Calculated properties

Formula	Symmetry	System	Theory	Remark	Result
(10-10) rhombohedral BaAg2Al surface	#166	d_slab = 7.9 Å	r2SCAN	-	E_vac − EF 3.45 eV
monoclinic Cu2HgSiTe3S	#8	F substituting for S (F_S), in the growth regime where the defect forms most readily	r²SCAN+rVV10 with HSE06 band edges	further charges may be stable	charge-state +1 formation energy (EF at the VB maximum) 1.08 eV; charge-state -1 formation energy (EF at the VB maximum) 2.51 eV
hexagonal Y3Au2In3	#189	-	r2SCAN	-	yttrium 4d occupation number per atom 2.1; occupied Y 4d band centre relative to EF -2.51 eV; gold 5d occupation number per atom 9.5; occupied Au 5d band centre relative to EF -5.36 eV; indium 5s occupation number per atom 1.2; occupied In 5s band centre relative to EF -5.70 eV
hexagonal SrLa2Au6	#191	-	r2SCAN	-	bare plasma frequency ωpl 4.47 eV; Fermi velocity vF (rms) 5.56 ×10⁵ m/s; resistivity–mean free path product (ρλ) 15.0 ×10⁻¹⁶ Ω m²; ωp,min 3.53 eV; ωp,max 4.87 eV; figure of merit ρλ along the optimal transport axis 13.3 ×10⁻¹⁶ Ω m²
orthorhombic ordered TaSi0.5Ge0.5	#65	-	PBEsol	-	incompressibility 184 GPa
trigonal ordered PbGe0.5Si4.5	#156	-	PET-MAD-S 1.6 (machine-learned potential)	-	polycrystalline shear modulus in the Voigt-Reuss-Hill approximation 37.39 GPa; VRH Young's modulus 95.00 GPa; elastic constant C11 119.7 GPa; elastic constant C12 42.95 GPa; elastic constant C13 37.49 GPa; elastic constant C33 147.4 GPa
Ti4Ni4In2BiSb	I-4	-1% biaxial strain in the (001) plane	r²SCAN+SOC	-	volume 17.2 Å^3/atom
(100) monoclinic Hf2Zr2C3 surface	#12	terminated by half a plane of C, with Zr beneath	r2SCAN	-	E_vac − EF 4.78 eV
tetragonal LiBSe2	#122	-	r²SCAN+D3(BJ)	-	wavenumber of the lowest-lying optical phonon at the Brillouin zone centre (negative if imaginary) 95.14 1/cm; average high-frequency dielectric constant 5.809; direction-averaged n(0) 2.410; linear birefringence (e-ray index minus o-ray index) 0.014
tetragonal LaRh2GaSn	#129	-	r2SCAN	-	dNN(Rh–Ga) 2.49 Å; dNN(Rh–Sn) 2.62 Å; dNN(La–Ga) 3.37 Å
Y2Nb4Zn3C3	C2/c	-	r2SCAN	-	zz component of the Y electric-field-gradient tensor in its principal axis system 7.95 ×10²¹ V/m²; asymmetry parameter of the electric field gradient at Y 0.18
orthorhombic Ba4Pd2CuAuP4	#44	-	SOGGA	-	formation enthalpy -0.90 eV atom⁻¹
Mg2NiIr5B2	P4/mbm	(110) surface, ending in half a plane of Ni over MgIr2	r2SCAN	-	average surface stress (fxx + fyy)/2 (positive in tension) 2.2 N/m
cubic HfIn6	#225	-	MACE-MPA-0 (machine-learned potential)	-	wavenumber of the lowest-lying optical phonon at the Brillouin zone centre (negative if imaginary) 31.67 1/cm
monoclinic lithium pentafluorooxotellurate(VI)	#12	-	HSE06	-	calculated smallest direct band-gap energy Eg,dir 5.42 eV; calculated fundamental gap including spin–orbit effects 5.43 eV
Tb2O3	P-3m1	-	r2SCAN	-	ratio of bulk modulus to shear modulus 2.87; compressional wave velocity 5.06 km s⁻¹; shear-wave speed cs 2.47 km s⁻¹; average elastic wave velocity vm 2.77 km s⁻¹; ΘD 344 K; minimum phonon thermal conductivity 0.97 W/m-K
rhombohedral Cs4Na2ScGaF12	#166	-	r2SCAN	-	me* (∥ ab) 3.0 m0; electron m* (∥ c) 3.1 m0
tetragonal ordered BaMgSn0.5Si0.5	#99	-	r2SCAN	-	fraction of incident sunlight absorbed by an opaque specimen 55 %; fraction of daylight transmitted by a 10-nm-thick film 22 %; width of the hyperbolic frequency range 0.00 eV; average interband contribution to Im(ε) in the 800–2500 nm range 5.2
orthorhombic Cs2Te3	#36	I substituting for Te (I_Te), 8b position, fractional coordinates 0.25, 0.33, 0.85	r²SCAN+rVV10 with HSE06 band edges	further charges may be stable	emission FWHM at 300 K for hole capture in charge state 0 0.23 eV
InSn2Sb	R3m	-	r2SCAN	-	total magnetic moment per atom 0.00 μB per atom
monoclinic Cs3Ce2AcTe6	#12	-	r²SCAN+rVV10	-	volume 43.3 Å^3/atom
monoclinic SrYMgTaO6	#7	-	HSE06	-	calculated smallest direct band-gap energy Eg,dir 6.09 eV; calculated fundamental gap including spin–orbit effects 5.97 eV
cubic TbIG	#230	-	PBE+U	-	incompressibility 148 GPa
tetragonal LiCo2GaSe4	#121	-	r2SCAN	-	total magnetic moment per atom 0.00 μB per atom